With MEAM (force field), we obtain for B1 AlN (under biaxial strain of +1.2% in the (001) plane) a total energy per atom referenced to zero strain of 3.796 meV atom⁻¹ and a direction-averaged in-plane stress σip (positive for tension) of 5.708 GPa.

Calculations on BaPt2As (space group I-42d) (-1% uniaxial strain along [110]) with DFT-HSE06 yield a total energy per atom referenced to zero strain of 0.241 meV atom⁻¹ and a uniaxial stress (+ tensile, − compressive) of -0.292 GPa.

With DFT-PBEsol, we obtain for C1 F2 N2 Sr2 (space group P-3m1) (-1% axial strain in the [1-100] direction) a total energy per atom referenced to zero strain of 0.363 meV atom⁻¹ and a uniaxial stress (+ tensile, − compressive) of -0.702 GPa.

With PET-OMat-S (machine-learned potential), we obtain for Al2NP (space group Pmc21) (-3% biaxial strain in the (010) plane, other dimensions held) a total energy per atom referenced to zero strain of 25.04 meV atom⁻¹ and a direction-averaged in-plane stress σip (positive for tension) of -9.478 GPa.